Task: estimate the r²SCAN result for Cs<sub>3</sub>InO<sub>3</sub> (P2<sub>1</sub>/c).
Answer: unit cell volume (Z = 4) 707.3 Å³

Task: estimate the r²SCAN result for B11 TiAu.
Answer: unit cell volume 67.31 Å³, number of atoms in the cell 4 and volume per atom 16.83 Å³

Q: What does optPBE-vdW give for Nb<sub>2</sub>Pd (I4/mcm)?
A: The unit cell volume (Z = 4) is 212.6 Å³.

Task: estimate the r²SCAN result for KTaO<sub>3</sub> (R-3).
Answer: unit cell volume (hexagonal axes, Z = 6) 456.3 Å³